r²SCAN gives HfNbN (P4/nmm, No. 129) a unit cell volume of 84.33 Å³ and a number of formula units Z of 2. MACE-MPA-0 (machine-learned potential) predicts that Ba2SrCu3O6 (C2/m, No. 12) has a unit cell volume of 359.2 Å³, a number of atoms in the cell of 24 and a volume per atom of 14.97 Å³. rev-vdW-DF2 predicts that Sc2H2FBr3 (P3m1, No. 156) has a unit cell volume (8 atoms) of 135.5 Å³. GGA-PBEsol predicts that CoNi3Ge2Si2 (Pm, No. 6) has a unit cell volume of 98.76 Å³ and a number of atoms in the cell of 8. vdW-DF-cx predicts that Na5InS4 (P21/m) has a unit cell volume (Z = 2) of 471.9 Å³. r²SCAN predicts that TbBiNb2O8 (C2, No. 5) has a unit cell volume of 307.4 Å³ and a number of formula units Z of 2. GGA-PBE predicts that face-centered cubic Pd has a unit cell volume (4 atoms) of 61.29 Å³ and a volume per atom of 15.32 Å³. revPBE+D3 gives Cs2In2(Te4O10)(TeO3)2 (P-1, No. 2) a unit cell volume of 476.1 Å³ and a number of atoms in the cell of 26. GFN1-xTB (tight binding) predicts that CSi3 (Pmmn, No. 59) has a unit cell volume (Z = 2) of 128.5 Å³. r²SCAN predicts that D019 Ni3In has a unit cell volume of 101.5 Å³ and a number of atoms in the cell of 8. r²SCAN gives Rb2Ca6Si4O15 (P2/c) a unit cell volume of 717.1 Å³ and a number of atoms in the cell of 54. vdW-DF gives Li12As2BiP (Imm2) a unit cell volume (Z = 2) of 566.4 Å³ and a volume per atom of 17.70 Å³. r²SCAN gives Ba2NiMn2O5 (I-4m2, No. 119) a unit cell volume (Z = 2) of 302.6 Å³. r²SCAN predicts that Sr3Zr2NbO9 (P-3m1) has a unit cell volume (Z = 1) of 208.3 Å³. GGA-PBE predicts that AlGa3P3As (Cm, No. 8) has a unit cell volume of 346.9 Å³ and a number of atoms in the cell of 16. r2SCAN+rVV10 gives Ba3CuAg (C2/m) a unit cell volume of 819.8 Å³ and a number of atoms in the cell of 20.